[r2SCAN] MgAl3 [P4/mmm, no. 123]: shear modulus μ = 36 GPa, Young's modulus = 92 GPa
[r2SCAN] CaPd2Zn3 [Cmcm, no. 63]: maximum ρλ over the transport axes = 32.7 ×10⁻¹⁶ Ω m²